DFT results

Ga7P2As4Sb [R3m] by PBEsol -> volume of the unit cell (hexagonal axes) 953.9 Å³, number of formula units Z 3, volume per atom 22.71 Å³
La2Y2BiSb [Imma] by HSE06 -> volume of the unit cell (24 atoms) 764.0 Å³
TiPt2Ga [P63/mmc] by PBEsol -> volume of the unit cell (8 atoms) 126.2 Å³
CaCO3·6H2O [C2/c] by r²SCAN+D3 -> volume of the unit cell 721.3 Å³, number of formula units Z 4
Li2CdGeS2Te2 [Fmm2] by r²SCAN -> volume of the unit cell 825.8 Å³, number of formula units Z 4
Rb2NaTcO4 [I-4] by PBEsol -> volume of the unit cell 290.1 Å³, number of atoms in the cell 16
ZrCo2 [Fd-3m] by r²SCAN -> volume of the unit cell 319.9 Å³, number of formula units Z 8
EuTi2Ir2 [I4/mmm] by HSE06 -> volume of the unit cell 197.7 Å³, number of atoms in the cell 10
NiSi2 [Fm-3m] by PBEsol -> volume of the unit cell (Z = 4) 157.4 Å³
PdCo3Ni3AgIn4 [Pm] by r²SCAN (remark: doubtful) -> volume of the unit cell 201.5 Å³, number of formula units Z 1
Pt3Zn2Al [Cmmm] by HSE06 -> volume of the unit cell (12 atoms) 172.6 Å³, volume per atom 14.38 Å³
cubic K2SnCl6 by PBEsol -> volume of the unit cell 976.2 Å³, number of atoms in the cell 36
Er3Pd2Al3Si [P-62m] by PBE -> volume of the unit cell (9 atoms) 177.3 Å³
Hf4GaSi [I422] by HISS -> volume of the unit cell (12 atoms) 230.4 Å³
Ni3SnTe4 [R3m] by r²SCAN+rVV10 -> volume of the unit cell (hexagonal axes) 518.4 Å³, number of atoms in the cell 24
Y6CuBi2 [P-62m] by r²SCAN+rVV10 -> volume of the unit cell (9 atoms) 252.8 Å³, volume per atom 28.09 Å³